[hybrid DFT (HSE06)] TlTaOBr2Cl2 [C2]: computed minimum direct band gap = 3.16 eV, computed energy gap including spin-orbit interaction = 2.64 eV, computed lowest direct energy gap with spin–orbit effects = 3.05 eV
[r2SCAN+U+rVV10] potassium mercury manganese bromide (KHg2MnBr8) [P-1]: energy above the convex hull = 59 meV per atom, D_calc = 5.11 g/cm^3, formation energy per atom including spin-orbit coupling = -0.866 eV atom⁻¹
[DFT (PBEsol)] lithium lutetium fluoride (LiLuF4) [I41/a]: heat of formation = -3.7 eV atom⁻¹
[DFT (PBEsol)] hafnium niobium nitride (Hf2Nb3N4) [P-3m1]: electronic density of states near the Fermi level (within about 0.2 eV) = 0.331 states/eV per atom
[DFT (r2SCAN)] alpha-ZrSb2: elastic stiffness constant C44 = 58.8 GPa, elastic stiffness constant C55 = 63.3 GPa, elastic stiffness constant C66 = 52.3 GPa
[GW (G0W0 from HSE06)] zirconium nitride (Zr3N4) [R-3m], (0001) biaxial strain, ε∥ = +1.6%, ε⊥ = 0: computed Eg = 1.8 eV; vs measured: unstrained Zr3N4 (phase not stated): band gap 2.2 eV (approximate value)
[DFT (r2SCAN)] thorium magnesium silicide (ThMg2Si2) [P4/mmm]: heat of formation = -0.5 eV atom⁻¹
[DFT (r2SCAN)] Ag-Au-Zn compound AgAu6Zn2 [P-62m]: absorption cross section per unit volume of a small sphere in water from 400 to 700 nm = 27 μm²/μm³, absorption cross section per unit volume of a small sphere in water from 700 to 1350 nm = 1.9 μm²/μm³
[DFT (r2SCAN)] Sc-Ni-Ir compound Sc3NiIr2 [P-3m1]: Sc 3d partial density of states at the Fermi level per eV per Sc atom = 0.31, Ni 3d partial density of states at the Fermi level per eV per Ni atom = 0.53, Ir 5d partial density of states at the Fermi level per eV per Ir atom = 0.23
[r2SCAN + spin-orbit coupling] r-BN [R3m], p-type carriers: maximum power factor divided by relaxation time at 300 K = 41 ×10¹⁰ W/(m K² s), maximum power factor divided by relaxation time at 600 K = 82 ×10¹⁰ W/(m K² s), maximum power factor divided by relaxation time at 900 K = 120 ×10¹⁰ W/(m K² s)
[r2SCAN+rVV10] yttrium magnesium antimonide (YMgSb) [I4/mmm]: colour parameter L* = 68, CIELAB a* (+ red, − green) = -2, CIE b* = -5, chroma C* = 5
[DFT (r2SCAN)] Fe-Pt compound Fe3Pt13 [Amm2]: logarithmic volume derivative of the magnetic moment = 0.43, bulk modulus of elasticity = 244 GPa
[r2SCAN+rVV10] a-In0.43Zn0.39Sn0.18O1.4 (remark: a learned potential made the glass): harmonic heat capacity at 500 K = 0.459 J/g·K, harmonic heat capacity at 600 K = 0.472 J/g·K
[DFT (r2SCAN)] bismuth rhodium oxide (BiRh3O6) [Cmmm], at 600 kelvin: phonon frequency at 50% of cumulative κ_lat (grain size 100 nm) = 116 1/cm, phonon frequency at 90% of cumulative κ_lat (grain size 100 nm) = 288 1/cm
[hybrid DFT (HSE06)] AlGaSSe2 [Pmm2], SL with (m, n) = (2, 2): median photon energy hν for optical transitions = 7.074 eV
[r2SCAN+rVV10] C3H5BrCuN3S [P21/c]: elastic stiffness constant C11 = 23.0 GPa, elastic stiffness constant C12 = 16.8 GPa, elastic stiffness constant C13 = 10.2 GPa, elastic stiffness constant C22 = 18.7 GPa, elastic stiffness constant C23 = 8.0 GPa, elastic stiffness constant C33 = 40.8 GPa
[DFT (r2SCAN)] gadolinium nickel phosphide (GdNiP) [P63/mmc], (10-10) slab, terminated by a half-occupied layer of Gd, with NiP beneath: electron work function = 2.9 eV
[DFT (r2SCAN)] Fe-Co-Rh compound Fe3Co4Rh [P4/mmm]: G-modulus = 95.2 GPa, Young's modulus = 247 GPa, lateral contraction ratio ν = 0.30, D_calc = 8.94 g/cm^3, bulk modulus of elasticity = 201 GPa, universal elastic anisotropy (AU) = 1.5
[DFT (r2SCAN)] La-Al compound La5Al2 [Ibam]: spectral reflectance R(λ) at 450 nm = 64 %, spectral reflectance R(λ) at 550 nm = 66 %, spectral reflectance R(λ) at 633 nm = 64 %, spectral reflectance R(λ) at 650 nm = 64 %
[DFT (r2SCAN)] barium yttrium platinum oxide (Ba2YPtO6) [Fm-3m]: absorption cross section per unit volume of a small sphere in water from 400 to 700 nm = 2.7 μm²/μm³, absorption cross section per unit volume of a small sphere in water from 700 to 1350 nm = 3.3 μm²/μm³
[DFT (r2SCAN)] sodium neodymium yttrium sulfide (Na3Nd2YS6) [C2/m]: electron effective mass along b = 0.51 m₀, electron effective mass along a = 0.51 m₀, me* (⊥ ab) = 0.70 m₀
[r2SCAN+rVV10 with HSE06 band edges] Ga4SbAs3 [P-43m], Sb on Ga's site (remark: further charges may be stable): unpaired electron count at charge +2 = 0.00, unpaired electron count at charge +1 = 1, unpaired electron count at charge 0 = 0.00
[DFT (r2SCAN)] Sr2Zn3Ga5 [P-4m2]: absorption cross section per unit volume of a small sphere in water from 400 to 700 nm = 13 μm²/μm³, absorption cross section per unit volume of a small sphere in water from 700 to 1350 nm = 6.3 μm²/μm³
[DFT (r2SCAN)] lithium rhenium oxide (LiReO4) [P-1]: bulk elastic modulus = 36 GPa